r2SCAN+rVV10 gives the (100) surface plane of In2Sr3P4 (Pnnm, #58) (terminated by a half layer of Sr, with In beneath) a surface relaxation Δz of the outer Sr atoms (relative to the slab center, outward positive) of -0.21 Å. HSE06 gives Sn2ZnMgAs4 (I-4, #82) a calculated minimum direct band gap of 0.98 eV, a calculated fundamental gap including spin–orbit effects of 0.87 eV and a calculated lowest direct bandgap including spin-orbit interaction of 0.87 eV. r2SCAN gives Zr3Rh2AuZn3 (P-62m) a reflectivity at 450 nm of 52 %, a reflectivity at 550 nm of 58 %, a reflectivity at 633 nm of 56 % and a reflectivity at 650 nm of 55 %. r2SCAN+rVV10 shifted to the HSE06 gap gives Cs2SCl6 (Fm-3m, #225) a direct absorption onset at α = 10 μm⁻¹ of 3.20 eV, an optical absorption coefficient for vertical transitions at a wavelength of 589 nm of 0.00 per μm and an ideal PCE at 0.5 μm absorber thickness (direct transitions only) of 2.9 %. r2SCAN gives AlScBa2O5 (Cm, #8) a crystallographic density Dx of 5.05 g/cc. vdW-DF-C09 predicts that MoN (P63/mmc, #194) (under an applied pressure of 4.5 GPa) has a density of states within about 0.2 eV of the Fermi energy of 0.382 states/eV per atom. r2SCAN + SOC gives Zn3TeSe2 (Cc, #9) an intrinsic electrical conductivity in the most conductive direction divided by the relaxation time at 900 K of 0.00020 ×10¹⁸ per Ω m s, an undoped electrical conductivity normalised by relaxation time τ (second principal axis, 900 K) of 0.00019 ×10¹⁸ per Ω m s and a σ3/τ (undoped, 900 K) of 0.00018 ×10¹⁸ per Ω m s. r2SCAN+rVV10 with HSE06 band edges predicts that 1L-Mo0.75W0.25Se2/1L-MoSTe (remark: this method failed a lab check: barrier for holes) has a valence band offset of MoSTe with respect to Mo0.75W0.25Se2 of 0.691 eV.